Computed values

BeCd3Se4 (R3m) by HSE → volume of the conventional unit cell (hexagonal axes, 24 atoms) 622.1 Å³
Y2Ni2In (#65) by r²SCAN → conventional cell volume (Z = 2) 203.4 Å³